Computed values

| crystal | symmetry | case | functional | remark | result | experiment |
|---|---|---|---|---|---|---|
| CdMg2Se3 | No. 9 | - | hybrid DFT (HSE06) | - | average distance between Cd and its 4 nearest neighbours 2.661 Å | - |
| alpha-V2O5 | No. 59 | +1.5% biaxial strain in the (100) plane | DFT (r2SCAN) | - | static dielectric constant ε0 16 | unstrained V2O5 (Pmmn): static permittivity = 13.84 |
| VAg2CdS4 | No. 82 | - | PET-OMat-S (machine-learned potential) | - | isotropic shear modulus μ (Hill approximation) 14.94 GPa; VRH Young's modulus 41.16 GPa; c11 70.74 GPa; c12 49.04 GPa; c13 49.97 GPa; c33 65.96 GPa | - |
| La2NiGa10 | I4/mmm | (001) surface, ending in half a plane of Ga over Ga and La | DFT (r2SCAN) | - | isotropic part of the surface stress tensor (positive for tension) 1.6 N/m | - |
| 2H-CuYO2 | No. 194 | -0.5% biaxial strain in the (0001) plane | DFT (r2SCAN) | without LO-TO splitting | top zone-centre optical mode 734 cm⁻¹ | - |
| CoK5PoO2 | No. 123 | - | r2SCAN+rVV10 | - | max. atomic-sphere spin moment ms 1.68 Bohr magnetons | - |
| CdRh3Zr2 | No. 164 | - | DFT (r2SCAN) | - | reflectance dip wavelength 430 nm; dip reflectance 44 % | - |
| Pd2PtZn9 | P-1 | - | DFT (r2SCAN) | - | worst-axis ρ0λ 18.4 ×10⁻¹⁶ Ω m² | - |